Task: estimate the r2SCAN+rVV10 result for a monoclinic MgV2O6 (10-1)/cubic Si (110) junction, lattice match 4.
Answer: interfacial work of separation 1.51 J/m^2, shortest film–substrate distance 1.66 angstrom and interface dipole -0.0792 eV

Task: estimate the DFT (PBEsol) result for CoNi3 (space group R-3m).
Answer: frequency of the lowest Γ-point optical mode (negative values denote imaginary frequencies) 112.0 1/cm

Task: estimate the r2SCANh result for ordered Mg0.6Hg0.4Se (space group C2).
Answer: magnetic moment 0.0 μ_B/atom

Q: What does PBEsol + SOC give for TaIrGa (space group P-62m)?
A: The temperature coefficient of resistivity at 300 K is 0.36 % per K, the electrical resistivity at 77 K is 9.3 μΩ-cm, the ρ_wire (8 nm, 300 K, best of three axes) is 40 μΩ-cm, the current-weighted electron mean free path at 300 K is 4.8 nm, the Drude relaxation time at 300 K is 8.8 fs and the electronic thermal conductivity from the Wiedemann–Franz law at 300 K is 13 W/mK.

Task: estimate the r2SCAN+rVV10 result for Mg and Te on each other's sites in Mg5TeSe4 (space group I-4m2) (charge: 0) (remark: ends as another defect, in which an exchanged atom lies far from the site that it was given).
Answer: energy cost of swapping two nearby atoms 5.22 eV

Q: What does r2SCAN meta-GGA give for gadolinium oxytelluride (space group I4/mmm)?
A: The magnetic moment is 0.0 μ_B/atom.

Q: What does r2SCAN meta-GGA give for Ni4Cu20Be22PbSn (space group P4mm) (remark: with spin-orbit coupling)?
A: The formation energy with respect to competing phases is 31 meV per atom.

Q: What does DFT (PBEsol) give for CaLiScIn (space group F-43m) (using the CaMgScIn cell parameters)?
A: The frequency of the lowest Γ-point optical mode (negative values denote imaginary frequencies) is 125.0 1/cm.

Task: estimate the r2SCAN meta-GGA result for ZnCdGe2P2As2 (space group C2) (applied [010]–[100] shear of +4.5%) (remark: doubtful).
Answer: conduction-band effective mass 0.07 m_e

Q: What does r2SCAN+D3(BJ) give for GaVO4 (space group F-43m)?
A: The formation enthalpy is -2.2 eV per atom.

Q: What does r2SCAN+rVV10 give for BaSr2Zn2Ge2 (space group R-3m)?
A: The ε_2^inter(3 eV) is 6.3 and the ε_2^inter(5 eV) is 6.0.

Task: estimate the r2SCAN+rVV10 with HSE06 band edges result for O on S's site in 4H-SnS2 (space group P63mc) (site 2b at 1/3 2/3 0.38).
Answer: (1+/0) level relative to the valence band maximum 0.11 eV and (1+/0) level's depth below the conduction band minimum 2.04 eV

Task: estimate the r2SCAN+U result for Co3W(PO4)6 (space group P1).
Answer: formation enthalpy -1.9 eV per atom

Task: estimate the r2SCAN meta-GGA result for ThTa2O7 (space group C2/m).
Answer: total (electronic + ionic) dielectric constant 30

Task: estimate the r2SCAN+U result for Li3Mn(PO4)2 (space group C2/c).
Answer: m*_DOS (electrons) 23 m_e, conduction-band effective DOS at 300 K 2.8e+21 cm^-3, energy separation to the next conduction band of the same spin 0.00 eV, energy separation to the opposite-spin conduction band minimum 1.79 eV, effective mass of a hole (m*_h) 3.6 m_e and hole density-of-states effective mass 3.1 m_e

Q: What does r2SCAN+rVV10 give for Ge0.34Te0.34Se0.32 glass (remark: a learned potential made the glass)?
A: The density (d) is 4.910 g/cm³, the Young modulus is 21.754 GPa, the average coordination number Z is 2.670, the average distance between bonded atoms is 2.523 angstrom and the E_form is -0.067 eV per atom.